First-principles data

| Formula | Space group | Functional | Lowest optical phonon at the zone centre (negative if imaginary) [cm⁻¹] |
|---|---|---|---|
| F1 In1 O1 | R$\bar{3}$m | DFT (PBEsol) | 111.8 |